| formula | symmetry | system | theory | remark | result |
|---|---|---|---|---|---|
| HgZn2Te3 | Cc | (010) surface, 19.8 Å film | r2SCAN-L | doubtful: it includes the strain energy of another functional's geometry | surface energy 0.2 J/m2 |
| La6Sb5As | #12 | - | r2SCAN+rVV10 | - | bulk modulus 59 GPa |
| RbAuUSeS2 | Cmcm | - | r2SCAN+rVV10 | - | energy of formation -1.3 eV/atom |
| HgPuH2Cl8 | #2 | - | r2SCAN+rVV10 | - | electron density of states mass 16 m_e; effective density of conduction states at 300 K 1.7e+21 per cm³; distance to the next conduction band of its spin 0.29 eV; distance to the conduction bottom of the other spin 1.05 eV; hole mass 7.8 m_e; hole density of states mass 5.9 m_e |